| compound | space group | theory | remark | net moment per formula unit [μB] |
|---|---|---|---|---|
| Ce5Ga2Ge | #140 | DFT (r2SCAN) | the magnetic order is undecided | 7.26 |